crystal  space group  case  method  remark  result
AlGa2AsSb2  P3m1  -  PBEsol  -  frequency of the lowest Γ-point optical mode (negative values denote imaginary frequencies) 42.53 1/cm
Tl3KBr6  P21/c  -  r2SCAN+rVV10  -  energy separation ΔE to the next valence band 0.00 eV
Fm-3m ScAs(100) on P-62m CaP(10-10)  -  -  r2SCAN+rVV10 with HSE06 band edges  this method failed a lab check: a barrier's change between two metals on one substrate  electron barrier height 0.77 eV; hole barrier height 0.25 eV
SiO2  P1  +2% uniaxial strain along [100]  HSE06  doubtful  hole effective mass (harmonic mean over directions) 4.387 m₀
In0.9375Ga0.0625P/In0.5625Al0.4375As on InP(110)  -  -  HSE06 + SOC  -  CBM of the second layer relative to the first layer 0.174 eV; VBM of the first layer relative to the second layer -0.225 eV; theoretical E_g(first layer) 1.35 eV; theoretical E_g(second layer) 1.30 eV
Pd3Sr2P3  Immm  -  r2SCAN  -  ρ_a(300 K) 33 micro-ohm cm; resistivity ρ_b at room temperature 43 micro-ohm cm; ρ_c(300 K) 98 micro-ohm cm
C3H5KN2O5  Pnnm  -  r2SCAN+rVV10  -  mean phonon frequency ⟨ω⟩ for K atoms 139 1/cm; mean phonon frequency ⟨ω⟩ for C atoms 967 1/cm; mean phonon frequency ⟨ω⟩ for O atoms 459 1/cm; mean phonon frequency ⟨ω⟩ for N atoms 707 1/cm; mean phonon frequency ⟨ω⟩ for H atoms 1714 1/cm
BaCaCuZn4Ge3  P-4m2  +3% biaxial strain in the (001) plane  HSE06  -  theoretical band gap 0.0 eV
Rh2SrGe2  I4/mmm  electrons as charge carriers  r2SCAN + SOC  The undoped crystal's own electrons and holes change the coefficient by 10 μV/K or more up to 10²¹ per cm³ at 300 K, up to 10²¹ at 600 K and up to 10²¹ at 900 K, and the second set's often at heavier doping and lower temperature too. Those values hang on the overlap, and on giving electrons and holes the same relaxation time  peak thermoelectric power factor per relaxation time at room temperature 0.056 ×10¹⁰ W/(m K² s); peak thermoelectric power factor per relaxation time at 600 K 0.12 ×10¹⁰ W/(m K² s); peak thermoelectric power factor per relaxation time at 900 K 0.095 ×10¹⁰ W/(m K² s)
Pt3MnO8  R-3m  300 K  r2SCAN+rVV10  -  phonon thermal conductivity 89 W/(m·K); monoisotopic lattice thermal conductivity 90 W/(m·K); lattice thermal conductivity at a crystallite size of 100 nm 32 W/(m·K); phonon thermal diffusivity D_ph 35 mm²/s; C_V per unit volume 2.53 MJ/(m³ K); heat-capacity-weighted anharmonic linewidth (% of frequency) 0.25
P3221 SiO2(10-10) on Cmc21 Si2N2O(110)  -  -  r2SCAN+rVV10  -  d_min (film–substrate) 1.62 Å
AlPt5Ti  P4/mmm  -  r2SCAN  -  average atomic basin volume of titanium from Bader analysis 8.8 Å³; average atomic basin volume of platinum from Bader analysis 19.1 Å³; average atomic basin volume of aluminum from Bader analysis 4.4 Å³